Calculated properties

PET-OMAD-S (machine-learned potential) run on tetragonal InLiO in P4/mmm finished: cell volume (3 atoms) = 39.70 Å³
rev-vdW-DF2 run on Pt2CdGa2 in P-3m1 finished: cell volume (5 atoms) = 89.56 Å³
r²SCAN+U run on monoclinic Mn₂Ti₃SnO₁₂ in P2₁ finished: cell volume = 365.0 Å³, number of formula units Z = 2
PET-OMat-S+D3(BJ) (machine-learned potential) run on trigonal ordered Mg₀.₂₅Cd₀.₂₅Zn₀.₅S in P3m1 finished: cell volume (8 atoms) = 172.3 Å³, volume per atom = 21.54 Å³
SevenNet-0 (machine-learned potential) run on hexagonal PtMn₇ in P6̄m2 finished: cell volume = 93.15 Å³, number of atoms in the cell = 8
PBE run on monoclinic Ta₂MoGeSi₅ in Cm finished: cell volume = 263.6 Å³, number of formula units Z = 2
HSE06+D3 run on orthorhombic SiSbH in Cmc2₁ finished: cell volume = 229.1 Å³, number of formula units Z = 4
PBEsol run on MgZr3Co3Ru in Cm finished: cell volume (16 atoms) = 244.9 Å³